DFT results

Formula & Space group & Functional & Result \\
\hline
HfSbTa & I4/mmm & r2SCAN & quadrupole coupling size (Ta) 2205 MHz; highest NQR line (Ta) 472 MHz; field gradient Vzz (Sb) -0.68 ×10²¹ V/m²; field gradient's asymmetry (Sb) 0.00; quadrupole coupling size (Sb) 8.89 MHz; highest NQR line (Sb) 2.67 MHz \\
C₆H₅IO & P2₁2₁2₁ & r²SCAN+rVV10 & quadrupole coupling size (I) 1781 MHz; highest NQR line (I) 534 MHz \\
B₃H₁₂KZn & R3 & r2SCAN & quadrupole coupling size (Zn) 23.0 MHz; highest NQR line (Zn) 6.90 MHz; field gradient Vzz (B) -1.03 ×10²¹ V/m²; field gradient's asymmetry (B) 0.17; quadrupole coupling size (B) 1.01 MHz; highest NQR line (B) 0.506 MHz \\
bismuth copper oxyselenide (BiCuOSe) & P4/nmm & r2SCAN & quadrupole coupling size (Cu) 4.64 MHz; highest NQR line (Cu) 2.32 MHz; field gradient Vzz (O) -0.16 ×10²¹ V/m²; field gradient's asymmetry (O) 0.00; quadrupole coupling size (O) 0.099 MHz; highest NQR line (O) 0.030 MHz \\
barium magnesium fluoride (BaMgF₄) & Cmc2₁ & r2SCAN & quadrupole coupling size (Mg) 5.78 MHz; highest NQR line (Mg) 1.67 MHz \\
LaPd2Sn2 & I4/mmm & r2SCAN & quadrupole coupling size (Pd) 15.2 MHz; highest NQR line (Pd) 4.56 MHz; field gradient Vzz (Sn) 10.4 ×10²¹ V/m²; field gradient's asymmetry (Sn) 0.00 \\
HI₂NaO₆ & C2/c & r2SCAN & quadrupole coupling size (H) 0.040 MHz; highest NQR line (H) 0.032 MHz; field gradient Vzz (I) -57.1 ×10²¹ V/m²; field gradient's asymmetry (I) 0.29; quadrupole coupling size (I) 950 MHz; highest NQR line (I) 280 MHz \\
F₁₂NaNi₃Rb₄ & Im3̄m & r²SCAN+U & quadrupole coupling size (Na) 0.858 MHz; highest NQR line (Na) 0.429 MHz; field gradient Vzz (Ni) -5.73 ×10²¹ V/m²; field gradient's asymmetry (Ni) 0.00; quadrupole coupling size (Ni) 22.4 MHz; highest NQR line (Ni) 11.2 MHz \\
As₃InPt₄Sr₂ & P4̄m2 & r2SCAN & quadrupole coupling size (In) 181 MHz; highest NQR line (In) 30.1 MHz \\
C19H10BrCl3O & P-1 & r²SCAN+rVV10 & quadrupole coupling size (Br) 546 MHz; highest NQR line (Br) 274 MHz \\
BaPd2InSn & P4/nmm & r2SCAN & quadrupole coupling size (In) 83.6 MHz; highest NQR line (In) 13.9 MHz; field gradient Vzz (Sn) -11.2 ×10²¹ V/m²; field gradient's asymmetry (Sn) 0.00 \\
Al₂MoO₁₀Te₂ & Pnma & r2SCAN & quadrupole coupling size (Mo) 4.61 MHz; highest NQR line (Mo) 1.33 MHz \\
CrMnNi14 & P4/mmm & r2SCAN & quadrupole coupling size (Mn) 3.53 MHz; highest NQR line (Mn) 1.06 MHz \\
BCaO₄Sc & Pnma & r2SCAN & quadrupole coupling size (Sc) 26.3 MHz; highest NQR line (Sc) 5.64 MHz; field gradient Vzz (B) 2.74 ×10²¹ V/m²; field gradient's asymmetry (B) 0.09; quadrupole coupling size (B) 2.69 MHz; highest NQR line (B) 1.35 MHz \\
GeLi₂MnSe₄ & Pmn2₁ & r2SCAN & quadrupole coupling size (Mn) 9.32 MHz; highest NQR line (Mn) 2.78 MHz; field gradient Vzz (Ge) -0.56 ×10²¹ V/m²; field gradient's asymmetry (Ge) 0.59; quadrupole coupling size (Ge) 2.66 MHz; highest NQR line (Ge) 0.430 MHz \\
Ag2CuAsO4 & P1 & r2SCAN & quadrupole coupling size (As) 23.3 MHz; highest NQR line (As) 13.1 MHz \\
K3Tl4InBr8 & R-3m & r²SCAN+rVV10 & quadrupole coupling size (In) 3.40 MHz; highest NQR line (In) 0.567 MHz \\
CrP₄Ta & Cm & r2SCAN & quadrupole coupling size (Cr) 11.4 MHz; highest NQR line (Cr) 5.80 MHz \\
Ca₂Ni₃P₄Ru & P4̄m2 & r2SCAN & quadrupole coupling size (Ru) 38.0 MHz; highest NQR line (Ru) 11.4 MHz \\
Cs3RbK2F6 & C2/m & r2SCAN & quadrupole coupling size (K) 1.72 MHz; highest NQR line (K) 0.859 MHz \\
AsCuSiZr & P4/nmm & r2SCAN & quadrupole coupling size (As) 77.7 MHz; highest NQR line (As) 38.9 MHz \\
Cl₆GeInTl & P312 & r²SCAN+rVV10 & quadrupole coupling size (Cl) 19.4 MHz; highest NQR line (Cl) 10.7 MHz \\
OSc₂Sn₂Ti₂ & I4/mmm & r2SCAN & quadrupole coupling size (O) 0.512 MHz; highest NQR line (O) 0.136 MHz \\
NbO₆PaSr & P3̄1c & r2SCAN & quadrupole coupling size (O) 0.544 MHz; highest NQR line (O) 0.149 MHz \\
BaGe₂Mg₄ & P4₂/mnm & r2SCAN & quadrupole coupling size (Mg) 3.49 MHz; highest NQR line (Mg) 1.01 MHz; field gradient Vzz (Ge) 7.46 ×10²¹ V/m²; field gradient's asymmetry (Ge) 0.37; quadrupole coupling size (Ge) 35.4 MHz; highest NQR line (Ge) 5.83 MHz \\
Tl2SrZrSe4 & P2/m & r²SCAN+rVV10 & quadrupole coupling size (Zr) 30.2 MHz; highest NQR line (Zr) 8.99 MHz \\
B₄LuRu₄ & I4₁/acd & r2SCAN & quadrupole coupling size (Ru) 63.1 MHz; highest NQR line (Ru) 17.0 MHz; field gradient Vzz (B) 0.45 ×10²¹ V/m²; field gradient's asymmetry (B) 0.88; quadrupole coupling size (B) 0.440 MHz; highest NQR line (B) 0.247 MHz \\
CuHfInS₄ & Imma & r2SCAN & quadrupole coupling size (In) 146 MHz; highest NQR line (In) 24.3 MHz; field gradient Vzz (Hf) 3.91 ×10²¹ V/m²; field gradient's asymmetry (Hf) 0.20; quadrupole coupling size (Hf) 319 MHz; highest NQR line (Hf) 68.0 MHz \\
nickel(II) sulfate (NiSO₄) & Pmn2₁ & r²SCAN+U & quadrupole coupling size (S) 5.05 MHz; highest NQR line (S) 2.53 MHz \\
CInSc₂Ti & P4/mmm & r2SCAN & quadrupole coupling size (Ti) 83.4 MHz; highest NQR line (Ti) 17.9 MHz; field gradient Vzz (In) -3.80 ×10²¹ V/m²; field gradient's asymmetry (In) 0.03; quadrupole coupling size (In) 70.9 MHz; highest NQR line (In) 11.8 MHz \\
C₁₆H₂₂Br₂N₂ & P1̄ & r²SCAN+rVV10 & quadrupole coupling size (Br) 22.0 MHz; highest NQR line (Br) 11.5 MHz \\
AsBa₄OSb & Cmcm & r²SCAN+rVV10 & quadrupole coupling size (As) 37.4 MHz; highest NQR line (As) 20.2 MHz; field gradient Vzz (O) 4.45 ×10²¹ V/m²; field gradient's asymmetry (O) 0.01; quadrupole coupling size (O) 2.75 MHz; highest NQR line (O) 0.826 MHz \\